CuRh2Pt [#119] was studied in r2SCAN, where its e-ph resistivity at 300 K (I ∥ ab) equals 6.514 μΩ cm, its c-axis resistivity due to electron-phonon scattering at 300 K equals 18.77 μΩ cm, its electron-phonon coupling constant λ equals 0.174 and its electron MFP at 300 K equals 14.41 nm.